{"compound": "Sr2(O2)Br3", "space_group": "C2/m", "method": "r2SCAN+rVV10 shifted to the HSE06 gap", "long-wavelength limit of the optical refractive index n_∞": 1.72, "electronic dielectric constant": 2.97, "refractive index at 589 nm": 1.75, "optical birefringence (λ → ∞)": 0.064, "birefringence at 589 nm": 0.073, "Abbe number (ν_d)": 34}